Computed values

We ran r²SCAN on Cu2Ti3P6TeO24 (R3) and found that its nearest neighbours (P–O) is 1.52 Å, its nearest neighbours (Ti–O) is 1.89 Å, its nearest neighbours (Te–O) is 2.09 Å and its nearest neighbours (Cu–O) is 2.21 Å. We ran r²SCAN on Ni2GaGe2 (Pmmn) and found that its nearest neighbours (Ni–Ge) is 2.45 Å and its nearest neighbours (Ni–Ga) is 2.47 Å. When Ni6BP2 (P-62m) is calculated with r²SCAN, the nearest neighbours (Ni–B) is 2.13 Å and the nearest neighbours (Ni–P) is 2.20 Å. We ran r²SCAN on Cu2ZrTe2Se (C2/m) and found that its nearest neighbours (Cu–Se) is 2.42 Å, its nearest neighbours (Cu–Te) is 2.58 Å and its nearest neighbours (Zr–Se) is 2.66 Å.